Simulation summary

MgScY2C (space group P4/mmm) by r²SCAN => spontaneous magnetization 0.037 T, electron spin polarisation at εF -47 %
Ta2CoSe6 (space group P-1) by r2SCAN+rVV10 => spontaneous magnetization 0.048 T, electron spin polarisation at εF -50 %
GaNi2Y5 (space group I4/mcm) by r²SCAN => spontaneous magnetization 0.023 T, electron spin polarisation at εF 6 %
Zn2Ni2Ca3Sb4 (space group P-3m1) by r²SCAN => spontaneous magnetization 0.034 T, electron spin polarisation at εF -50 %
NpCe3Li3S8 (space group R-3m) by r²SCAN => spontaneous magnetization 0.20 T
TlPb2OsO6 (space group P21/c) by r²SCAN => spontaneous magnetization 0.075 T, electron spin polarisation at εF 98 %
CoCuS4 (space group P2_1/c) by r²SCAN => spontaneous magnetization 0.054 T, electron spin polarisation at εF 57 %
In6Ni6Mg (space group Immm) by r²SCAN => spontaneous magnetization 0.049 T, electron spin polarisation at εF 18 %
M-TaEuO4 by r²SCAN => spontaneous magnetization 0.92 T
Sc2Fe3Ga4 (space group Fmmm) by r²SCAN => spontaneous magnetization 0.43 T, electron spin polarisation at εF -30 %
Rh4Ca8B (space group Fd-3m) by r²SCAN => spontaneous magnetization 0.011 T, electron spin polarisation at εF -4 %
Y5Ir2Te2 (space group Cmce) by r2SCAN+rVV10 => spontaneous magnetization 0.050 T, electron spin polarisation at εF 16 %
Ti5In3 (space group Cmmm) by r²SCAN => spontaneous magnetization 0.44 T, electron spin polarisation at εF 7 %
SnNpKBr6 (space group P-31c) by r2SCAN+rVV10 => spontaneous magnetization 0.14 T
MgPt3S6O24 (space group R3) by r²SCAN => spontaneous magnetization 0.053 T
V2PaScO8 (space group I-4) by r²SCAN => spontaneous magnetization 0.17 T
NpHgRbTe3 (space group Cmcm) by r2SCAN+rVV10 => spontaneous magnetization 0.22 T
Pt6Ni5W (space group Immm) by r²SCAN => spontaneous magnetization 0.14 T, electron spin polarisation at εF -26 %
MoRb2F6 (space group P-3m1) by r2SCAN+U => spontaneous magnetization 0.16 T
thortveitite-type V2Mn2O7 by r2SCAN+U => spontaneous magnetization 0.83 T
Mn3V3Se8 (space group R-3m) by r²SCAN => spontaneous magnetization 0.76 T, electron spin polarisation at εF 100 %
FeLuBr (space group P-3m1) by r2SCAN+rVV10 => spontaneous magnetization 0.20 T, electron spin polarisation at εF -28 %
Sn2CrInCl8 (space group P-1) by r2SCAN+U+rVV10 => spontaneous magnetization 0.11 T
URb2Br6 (space group Fm-3m) by r2SCAN+U => spontaneous magnetization 0.069 T
Ti6ZnIn5 (space group Cmmm) by r²SCAN => spontaneous magnetization 0.074 T, electron spin polarisation at εF 3 %
PtRh6Ni8 (space group P-1) by r²SCAN => spontaneous magnetization 0.81 T, electron spin polarisation at εF -51 %
FeNi3Li3O8 (space group P-1) by r2SCAN+U => spontaneous magnetization 0.43 T
RuCa2O4 (space group P2_1/c) by r²SCAN => spontaneous magnetization 0.27 T, electron spin polarisation at εF -100 %
CuAg2BaF6 (space group P2_1/c) by r2SCAN+U => spontaneous magnetization 0.075 T
Co3Ge (space group Cmcm) by r²SCAN => spontaneous magnetization 1.08 T, electron spin polarisation at εF -33 %
CrCe2Cs2Se6 (space group C2/m) by r2SCAN+rVV10 => spontaneous magnetization 0.13 T, electron spin polarisation at εF 100 %
Ga2Sr8Ge (space group C2/m) by r²SCAN => spontaneous magnetization 0.055 T, electron spin polarisation at εF 92 %